| formula | symmetry | system | functional | remark | result | expt. |
|---|---|---|---|---|---|---|
| beta′-ZnCu | - | - | vdW-DF-cx | - | bulk modulus 132 GPa | bulk modulus 116 GPa |
| Bi₃Ga₄As | P4̄3m, #215 | (110)-oriented surface | RPBE | relaxed again to a volume 10% larger than its try's | adsorption energy of O by RPBE 0.69 eV; adsorption energy of CO by RPBE -0.13 eV; adsorption energy of O less that of CO by RPBE 0.82 eV | - |